Computed values

crystal	symmetry	theory	result
NpCu2Na2Se4	C2/m	r2SCAN meta-GGA	convex hull distance ΔE_hull 0.0 meV/atom; cohesive energy 3.84 eV atom⁻¹; ρ_calc 5.96 g/cc; SOC-corrected formation energy -1.123 eV atom⁻¹
HfGeVO6	P42nm	r2SCAN+U	convex hull distance ΔE_hull 75 meV/atom; ρ_calc 6.97 g/cc; SOC-corrected formation energy -2.696 eV atom⁻¹
BaNb2O11P2	R-3c	r2SCAN meta-GGA	convex hull distance ΔE_hull 0.0 meV/atom; cohesive energy 6.17 eV atom⁻¹; ρ_calc 4.22 g/cc
TiCr2Na2S6	C2/m	r2SCAN meta-GGA	convex hull distance ΔE_hull 0.0 meV/atom; cohesive energy 4.21 eV atom⁻¹; ρ_calc 3.05 g/cc